Formula, Space group, Theory, Remark, Result
inverse perovskite Ba₃PbO, -, vdW-DF-cx, -, volume of the unit cell (5 atoms) 160.9 Å³
CsNi2B2, C2/m, r2SCAN meta-GGA, -, volume of the unit cell (Z = 2) 183.9 Å³; volume per atom 18.39 Å³
trigonal Mg₇In₂, P3̄1m, WC, -, volume of the unit cell (9 atoms) 205.2 Å³; volume per atom 22.80 Å³
rhombohedral MoCl, R3̄m, PBE+D3(BJ), -, "volume of the unit cell (hexagonal axes, 12 atoms) 204.2 Å³"
tetragonal Ca₂HFBr₂, P4̄m2, HSE06+D3(BJ), -, volume of the unit cell 112.7 Å³; number of atoms in the cell 6
tetragonal CdSn₄Se₅, I4/m, DFT (PBEsol), -, volume of the unit cell 510.5 Å³; number of atoms in the cell 20
cubic Ba₄As₃, I4̄3d, DFT-LDA, -, volume of the unit cell 910.6 Å³; number of formula units Z 4
TaS2, R-3m, PBE+D3(BJ), -, "volume of the unit cell (hexagonal axes, Z = 3) 171.2 Å³"
hexagonal MnCoGe, P6₃/mmc, r2SCAN meta-GGA, doubtful, volume of the unit cell (Z = 2) 76.45 Å³; volume per atom 12.74 Å³
monoclinic CaLa₃Pd₂Zn₄, C2, r2SCAN meta-GGA, -, volume of the unit cell (20 atoms) 453.7 Å³
rhombohedral Mn₄As₂Te, R3m, r2SCAN+rVV10, -, volume of the unit cell (hexagonal axes) 444.8 Å³; number of atoms in the cell 21; volume per atom 21.18 Å³
L12 Ag₃Mg, Pm3̄m, r2SCAN meta-GGA, -, volume of the unit cell 69.86 Å³; number of atoms in the cell 4; volume per atom 17.46 Å³
SrCaZn2Cl8, I-4, MS0, -, volume of the unit cell 593.4 Å³; number of atoms in the cell 24
AgCuGa2, I4/mmm, r2SCAN+D3(BJ)-ATM, -, volume of the unit cell 120.6 Å³; number of formula units Z 2
monoclinic ordered CeCl₁.₅Br₁.₅, Pm, PET-OMat-S (machine-learned potential), -, volume of the unit cell 233.8 Å³; number of atoms in the cell 8
trigonal NaRhS₂, P3̄m1, PET-MAD-S 1.6 (machine-learned potential), -, volume of the unit cell (4 atoms) 70.99 Å³